DFT results

r²SCAN run on beta-PtO2 (Pnnm) finished: shear modulus of elasticity = 99 GPa, Young's modulus = 261 GPa
r²SCAN+rVV10 run on AgHg2AlSe4 (I-42m) finished: shear modulus of elasticity = 14 GPa, Young's modulus = 39 GPa
PBE run on CrN (P63mc), no spin finished: shear modulus of elasticity = 215 GPa, Young's modulus = 526 GPa [experiment: CrN (Fm-3m): Young's modulus 400 GPa (298 K)]
r²SCAN run on Nb4C3 (Pm-3m, #221) finished: shear modulus of elasticity = 136.1 GPa, Young's modulus = 351 GPa
r²SCAN run on Rh3Ru2 (P-3m1, #164) finished: shear modulus of elasticity = 174 GPa, Young's modulus = 437 GPa
r²SCAN run on La5Sb2As2Te (P6_3/mmc, #194) finished: shear modulus of elasticity = 34 GPa, Young's modulus = 86 GPa
r²SCAN+rVV10 run on Cs2Al2SiAs4 (P42/mcm) finished: shear modulus of elasticity = 19.2 GPa, Young's modulus = 47 GPa
PBE run on Ti2CSe (P6_3/mmc, #194) finished: shear modulus of elasticity = 118 GPa, Young's modulus = 285 GPa
r²SCAN+rVV10 run on LiAgS (F-43m) finished: shear modulus of elasticity = 19 GPa, Young's modulus = 53 GPa
r²SCAN+rVV10 run on TiTl2F6 (P-3m1, #164) finished: shear modulus of elasticity = 14 GPa, Young's modulus = 37 GPa
r²SCAN+rVV10 run on CsBr3 (caesium tribromide) (Pnma, #62), non-spin-polarized finished: shear modulus of elasticity = 3.9 GPa, Young's modulus = 10.6 GPa
r²SCAN run on ThMnB4 (Cmmm) finished: shear modulus of elasticity = 163 GPa, Young's modulus = 372 GPa
r²SCAN+rVV10 run on KB3O5 (potassium triborate) (P2_12_12_1, #19) finished: shear modulus of elasticity = 17.1 GPa, Young's modulus = 44 GPa
r²SCAN run on SnCuSc (P6_3mc, #186) finished: shear modulus of elasticity = 62 GPa, Young's modulus = 152 GPa
r²SCAN+rVV10 run on BaAl(BO3)F2 (P63/m) finished: shear modulus of elasticity = 47 GPa, Young's modulus = 119 GPa
r²SCAN run on PtEuSi (Pnma, #62) finished: shear modulus of elasticity = 42 GPa, Young's modulus = 111 GPa